DFT results

## monoclinic As2Zn
a calculation of effective masses (r2SCAN on HSE06's structure, without spin-orbit coupling) results
splitting between the spin-up and spin-down valence band maxima: 0.00 eV
mean m* of the heavier charge carrier (r²SCAN): 0.32 mₑ

## Ba2O6PbW (space group No. 148)
a calculation of effective masses (r2SCAN on HSE06's structure, without spin-orbit coupling) results
splitting between the spin-up and spin-down valence band maxima: 0.00 eV

## AsSbSiZn (space group No. 9)
a calculation of effective masses (r2SCAN on HSE06's structure, without spin-orbit coupling) results
splitting between the spin-up and spin-down valence band maxima: 0.00 eV
mean m* of the heavier charge carrier (r²SCAN): 0.27 mₑ

## defect chalcopyrite Al2CdS4 (space group No. 82)
a calculation of effective masses (r2SCAN on HSE06's structure, without spin-orbit coupling) results
splitting between the spin-up and spin-down valence band maxima: 0.00 eV

## chalcopyrite CuInS2 (space group I-42d)
a calculation of effective masses (r2SCAN on HSE06's structure, without spin-orbit coupling) results
splitting between the spin-up and spin-down valence band maxima: 0.00 eV
mean m* of the heavier charge carrier (r²SCAN): 1.04 mₑ

## Mg6SbPN2 (space group P4/mmm)
a calculation of effective masses (r2SCAN on HSE06's structure, without spin-orbit coupling) results
splitting between the spin-up and spin-down valence band maxima: 0.00 eV
mean m* of the heavier charge carrier (r²SCAN): 0.41 mₑ

## Al4P2S3 (space group Cmc21)
a calculation of effective masses (r2SCAN on HSE06's structure, without spin-orbit coupling) results
splitting between the spin-up and spin-down valence band maxima: 0.00 eV

## Hf5Se2S13 (space group P21/m)
a calculation of effective masses (r2SCAN on HSE06+D3's structure, without spin-orbit coupling) results
splitting between the spin-up and spin-down valence band maxima: 0.00 eV